Computed values

- P2TeO6F2 in P-3: r2SCAN+rVV10 shifted to the HSE06 gap refractive index at long wavelengths 1.77, electronic permittivity 3.12, refractive index at 589 nm 1.81, birefringence at long wavelengths 0.060, birefringence at 589 nm 0.067, Abbe number 27
- L21 Fe2CrSi: r2SCAN electron density of states mass 3.7 m_e, effective density of conduction states at 300 K 1.8e+20 per cm³, distance to the next conduction band of its spin 0.00 eV, hole mass 4.0 m_e, hole density of states mass 3.8 m_e, effective density of valence states at 300 K 1.8e+20 per cm³
- ordered Ba0.5Sr0.5TiN2 in P4mm, no. 99: HSE06 + spin-orbit coupling undoped Seebeck coefficient with scattering by density of states (900 K) -1021 μV/K
- Sc2VIr5B2 in P4/mbm, no. 127: r2SCAN states at Fermi level with spin-orbit coupling 0.24 per eV per atom, cohesive energy with spin-orbit coupling 6.54 eV/atom
- W (110) deposited on KTaO3 (110): r2SCAN+rVV10 (remark: this method failed a lab check: a work of adhesion's change between two substrates) work of separation 1.74 J/m², work of adhesion (at most twice the metal's surface energy) 1.74 J/m², contact angle 124 degrees
- NiAl2O4 in Pnma, no. 62, neutral oxygen-site vacancy: r2SCAN+U change of the net moment by a vacancy 0.00 μB
- Zr3TaC in Pm-3m: HSE06 energy of formation -0.2 eV/atom
- Cu5MoCl12 in C2/m: r2SCAN+U+rVV10 electrons per atom (filled shells, Cu 3d) 9.5, band centre from the Fermi level (filled shells, Cu 3d) -3.86 eV, electrons per atom (filled shells, Mo 4d) 4.5, band centre from the Fermi level (filled shells, Mo 4d) -3.75 eV, electrons per atom (filled shells, Cl 3p) 5.5, band centre from the Fermi level (filled shells, Cl 3p) -3.56 eV
- MgPdAl3 in Pnma: r2SCAN colour CIELAB (L*) 86, colour CIELAB (a*) 1, colour CIELAB (b*) 0.00, colour CIELAB (C*) 1
- half-Heusler TiPtSn in F-43m: r2SCAN + spin-orbit coupling (remark: The undoped crystal's own electrons and holes change the coefficient by 10 μV/K or more up to 10¹⁸ per cm³ at 600 K and up to 10¹⁹ at 900 K, and the second set's often at heavier doping and lower temperature too. Those values hang on the gap, and on giving electrons and holes the same relaxation time) undoped Seebeck coefficient with scattering by density of states (600 K) 115 μV/K, undoped Seebeck coefficient with scattering by density of states (900 K) 203 μV/K
- ScOsGe in P-62m, no. 189: r2SCAN electrons per atom (filled shells, Ge 4p) 3.1, band centre from the Fermi level (filled shells, Ge 4p) -3.88 eV
- Ag7Zr6F31 in R-3, no. 148: r2SCAN (remark: has imaginary modes) most imaginary phonon frequency -114 cm-1, highest phonon frequency 597 cm-1, highest longitudinal phonon frequency at gamma 597 cm-1
- LaSF in P4/nmm, +0.5% biaxial strain in the (001) plane: LDA hole mass (harmonic mean over directions) 1.107 m_e, energy relative to the unstrained cell 0.482 meV/atom, mean in-plane stress, positive in tension 0.819 GPa
- Ba3Ho4O9 in R32, no. 155: r2SCAN strongest Raman line 323 cm-1, mean electronic permittivity 3.93
- TiRhPt in P63/mmc, no. 194: r2SCAN states at the Fermi level per eV per atom of its element (Ti 3d) 0.75, states at the Fermi level per eV per atom of its element (Rh 4d) 0.44, states at the Fermi level per eV per atom of its element (Pt 5d) 0.29
- Ca7Sn3O2 in Cmmm, no. 65: r2SCAN interband ε2 (0.5 eV) 20, interband ε2 (0.75 eV) 10, interband ε2 (1 eV) 8.1, interband ε2 (1.25 eV) 8.7, interband ε2 (1.5 eV) 9.3, interband ε2 (2 eV) 12
- Y8As4P3S in R-3m, no. 166: r2SCAN volume 24 Å³/atom
- Sr3Cu2Zn2As4 in P-3m1, no. 164, (10-11) face, outermost layer Sr (out of SrAs), subsurface Cu, As (out of SrAs) and As: r2SCAN work function 2.5 eV
- PrRu2Al10 in Cmcm, no. 63: r2SCAN shear modulus 78.0 GPa, Young's modulus 193 GPa, Poisson ratio 0.23, density 4.77 g/cm³, hydrostatic bulk modulus 121 GPa, universal anisotropy index 0.15
- ordered Mg0.8Zn0.2Se in R3m, no. 160, antisite zinc on the selenium sublattice, Wyckoff site 3a, (x, y, z) = (0, 0, 0.95), atomic chemical potentials minimizing the defect formation energy: r2SCAN+rVV10 with HSE06 band edges (remark: further charges may be stable) formation energy with Fermi level at valence band top (charge +2) 0.14 eV, formation energy with Fermi level at valence band top (charge +1) 2.22 eV, formation energy with Fermi level at valence band top (charge 0) 4.22 eV, formation energy with Fermi level at valence band top (charge -1) 7.28 eV, formation energy with Fermi level at valence band top (charge -2) 11.09 eV
- BaInF5 in P212121, no. 19: r2SCAN electron density of states mass 0.59 m_e, effective density of conduction states at 300 K 1.1e+19 per cm³, distance to the next conduction band 0.21 eV, hole mass 15 m_e, hole density of states mass 18 m_e, effective density of valence states at 300 K 2e+21 per cm³
- GdPtSi in I41md, no. 109: r2SCAN mean Bader basin volume (Gd) 17.2 Å³, mean Bader basin volume (Pt) 27.5 Å³, mean Bader basin volume (Si) 16.5 Å³
- AcH2Br in P-3m1: r2SCAN+rVV10 energy above hull 0.0 meV/atom, cohesive energy 3.78 eV/atom, density 6.20 g/cm³, formation energy with spin-orbit coupling -1.281 eV/atom
- Sc2Zr3N4 in P-3m1, no. 164: SevenNet-0 (machine-learned potential) energy of formation -1.7 eV/atom